{"compound": "Rb3CeAc3O8", "space_group": "R-3m, No. 166", "method": "r2SCAN", "mean Bader basin volume (Rb) [Å³]": 27.0, "mean Bader basin volume (Ce) [Å³]": 16.5, "mean Bader basin volume (Ac) [Å³]": 23.6, "mean Bader basin volume (O) [Å³]": 18.4}
{"compound": "MnPd2Au9", "space_group": "P4/mmm, No. 123", "method": "r2SCAN", "mean Bader basin volume (Mn) [Å³]": 11.0, "mean Bader basin volume (Pd) [Å³]": 15.4, "mean Bader basin volume (Au) [Å³]": 17.9}
{"compound": "NiIr2Ga3", "space_group": "P-3m1, No. 164", "method": "r2SCAN", "mean Bader basin volume (Ni) [Å³]": 11.6, "mean Bader basin volume (Ir) [Å³]": 18.6, "mean Bader basin volume (Ga) [Å³]": 10.5}
{"compound": "TlDySe2", "space_group": "R-3m, No. 166", "method": "r2SCAN+rVV10", "mean Bader basin volume (Tl) [Å³]": 30.3, "mean Bader basin volume (Dy) [Å³]": 16.5, "mean Bader basin volume (Se) [Å³]": 33.3}
{"compound": "La2RhPd3In2", "space_group": "P3m1, No. 156", "method": "r2SCAN", "mean Bader basin volume (La) [Å³]": 21.8, "mean Bader basin volume (Rh) [Å³]": 22.5, "mean Bader basin volume (Pd) [Å³]": 22.1, "mean Bader basin volume (In) [Å³]": 21.1}
{"compound": "YHfCu10", "space_group": "Pmmm", "method": "r2SCAN", "mean Bader basin volume (Y) [Å³]": 15.2, "mean Bader basin volume (Hf) [Å³]": 15.2, "mean Bader basin volume (Cu) [Å³]": 13.8}
{"compound": "YbPtP", "space_group": "P-6m2, No. 187", "method": "r2SCAN", "mean Bader basin volume (Yb) [Å³]": 15.0, "mean Bader basin volume (Pt) [Å³]": 23.2, "mean Bader basin volume (P) [Å³]": 19.2}
{"compound": "C11H15LaO10", "space_group": "P-1", "method": "r2SCAN+rVV10", "mean Bader basin volume (La) [Å³]": 17.6, "mean Bader basin volume (H) [Å³]": 4.6, "mean Bader basin volume (C) [Å³]": 8.7, "mean Bader basin volume (O) [Å³]": 16.4}
{"compound": "La4GeCBi", "space_group": "Cmcm", "method": "r2SCAN", "mean Bader basin volume (La) [Å³]": 25.7, "mean Bader basin volume (Ge) [Å³]": 44.6, "mean Bader basin volume (C) [Å³]": 17.7, "mean Bader basin volume (Bi) [Å³]": 48.9}
{"compound": "TiCoRuGa", "space_group": "F-43m, No. 216", "method": "r2SCAN", "mean Bader basin volume (Ti) [Å³]": 8.9, "mean Bader basin volume (Co) [Å³]": 13.2, "mean Bader basin volume (Ru) [Å³]": 17.7, "mean Bader basin volume (Ga) [Å³]": 12.0}
{"compound": "Ca3Pt9B2As", "space_group": "P-3m1, No. 164", "method": "r2SCAN", "mean Bader basin volume (Ca) [Å³]": 12.5, "mean Bader basin volume (Pt) [Å³]": 21.3, "mean Bader basin volume (B) [Å³]": 5.5, "mean Bader basin volume (As) [Å³]": 16.0}
{"compound": "La3ZrSb5", "space_group": "P63/mcm, No. 193", "method": "r2SCAN+rVV10", "mean Bader basin volume (La) [Å³]": 23.0, "mean Bader basin volume (Zr) [Å³]": 16.1, "mean Bader basin volume (Sb) [Å³]": 34.2}
{"compound": "Ni6O7", "space_group": "P-1, No. 2", "method": "r2SCAN+U", "mean Bader basin volume (Ni) [Å³]": 8.2, "mean Bader basin volume (O) [Å³]": 10.7}
{"compound": "Ti4NbFe", "space_group": "C2/m, No. 12", "method": "r2SCAN", "mean Bader basin volume (Ti) [Å³]": 12.8, "mean Bader basin volume (Nb) [Å³]": 22.6, "mean Bader basin volume (Fe) [Å³]": 21.2}
{"compound": "Cs2Rb5Au3O2", "space_group": "I4/mmm", "method": "r2SCAN", "mean Bader basin volume (Cs) [Å³]": 42.1, "mean Bader basin volume (Rb) [Å³]": 28.8, "mean Bader basin volume (Au) [Å³]": 53.1, "mean Bader basin volume (O) [Å³]": 20.3}
{"compound": "AlTaO4 (aluminum tantalate)", "space_group": "C2/m, No. 12", "method": "r2SCAN", "mean Bader basin volume (Al) [Å³]": 3.2, "mean Bader basin volume (Ta) [Å³]": 9.6, "mean Bader basin volume (O) [Å³]": 14.2}
{"compound": "YbHg2", "space_group": "P6/mmm", "method": "r2SCAN", "mean Bader basin volume (Yb) [Å³]": 17.7, "mean Bader basin volume (Hg) [Å³]": 27.6}
{"compound": "KTlCdCl4", "space_group": "P21/m, No. 11", "method": "r2SCAN+rVV10", "mean Bader basin volume (K) [Å³]": 21.3, "mean Bader basin volume (Tl) [Å³]": 31.4, "mean Bader basin volume (Cd) [Å³]": 19.0, "mean Bader basin volume (Cl) [Å³]": 34.2}
{"compound": "MnFe14Zn", "space_group": "Cmmm", "method": "r2SCAN", "mean Bader basin volume (Mn) [Å³]": 11.7, "mean Bader basin volume (Fe) [Å³]": 12.0, "mean Bader basin volume (Zn) [Å³]": 12.4}
{"compound": "Na2PbInCl5", "space_group": "Cmc21, No. 36", "method": "r2SCAN+rVV10", "mean Bader basin volume (Na) [Å³]": 9.7, "mean Bader basin volume (Pb) [Å³]": 23.6, "mean Bader basin volume (In) [Å³]": 35.5, "mean Bader basin volume (Cl) [Å³]": 34.9}
{"compound": "MgAuZn4", "space_group": "Cmcm, No. 63", "method": "r2SCAN", "mean Bader basin volume (Mg) [Å³]": 6.3, "mean Bader basin volume (Au) [Å³]": 23.5, "mean Bader basin volume (Zn) [Å³]": 16.8}
{"compound": "K4PtP2S8", "space_group": "P-1, No. 2", "method": "r2SCAN+rVV10", "mean Bader basin volume (K) [Å³]": 21.3, "mean Bader basin volume (Pt) [Å³]": 22.2, "mean Bader basin volume (P) [Å³]": 10.5, "mean Bader basin volume (S) [Å³]": 31.6}
{"compound": "Y3Co2Si4", "space_group": "C2/m", "method": "r2SCAN", "mean Bader basin volume (Y) [Å³]": 15.2, "mean Bader basin volume (Co) [Å³]": 15.2, "mean Bader basin volume (Si) [Å³]": 20.8}
{"compound": "CsKThF6", "space_group": "P-31c, No. 163", "method": "r2SCAN", "mean Bader basin volume (Cs) [Å³]": 38.4, "mean Bader basin volume (K) [Å³]": 20.2, "mean Bader basin volume (Th) [Å³]": 18.9, "mean Bader basin volume (F) [Å³]": 19.4}